Compound & Space group & Theory & Result \\
\hline
MgMnNi₂C & P4/mmm, No. 123 & DFT (r2SCAN) & energy above the ground-state hull 80 meV per atom; cohesive energy of the solid 4.47 eV per atom; Fermi-level density of states 0.31 per eV per atom; unrenormalised electronic heat capacity coefficient 3.70 mJ/(mol K²); volumetric mass density 6.07 g cm⁻³ \\
MnCo₂ & P-3m1, No. 164 & DFT (r2SCAN) & Cv (T = 50 K) 9.9 J/(mol K); Cv (T = 100 K) 36.9 J/(mol K); Cv (T = 200 K) 61.2 J/(mol K); Cv (T = 298 K) 68.1 J/(mol K); Cv (T = 600 K) 73.2 J/(mol K); Cv (T = 1000 K) 74.1 J/(mol K) \\
Y₆Ni₂N & P2₁/c, No. 14 & DFT (r2SCAN) & energy above the ground-state hull 28 meV per atom; cohesive energy of the solid 4.90 eV per atom; Fermi-level density of states 0.98 per eV per atom; unrenormalised electronic heat capacity coefficient 20.88 mJ/(mol K²); volumetric mass density 5.31 g cm⁻³ \\
Ti₃O & P312, No. 149 & DFT (r2SCAN) & lattice vibrational entropy at 50 K 2.4 J/(mol K); lattice vibrational entropy at 100 K 15.2 J/(mol K); lattice vibrational entropy at 200 K 51.6 J/(mol K); lattice vibrational entropy at 298 K 82.4 J/(mol K); lattice vibrational entropy at 600 K 145.6 J/(mol K); lattice vibrational entropy at 1000 K 195.2 J/(mol K) \\